Calculated properties

r2SCAN meta-GGA gives In₂Cu₂MgS₅ [Cm] (+4.5% biaxial strain parallel to (010)) an energy relative to the unstrained cell of 31.61 meV/atom and a mean in-plane stress, positive in tension of 5.037 GPa. r2SCAN meta-GGA predicts that Tl₂Te [P3̄m1] (+3% biaxial strain parallel to (0001)) has an energy relative to the unstrained cell of 5.623 meV/atom and a mean in-plane stress, positive in tension of 0.839 GPa. PBE0 gives Hg₃SSe₂ [P3m1] (uniaxial strain ε = -2.4% along [112̄0]) an energy relative to the unstrained cell of 2.987 meV/atom and a uniaxial stress, positive in tension of -1.325 GPa. MACE-MPA-0 (machine-learned potential) predicts that MoWC [Pca2₁] (uniaxial strain ε = -0.8% along [001]) has an energy relative to the unstrained cell of 0.805 meV/atom and a uniaxial stress, positive in tension of -2.575 GPa.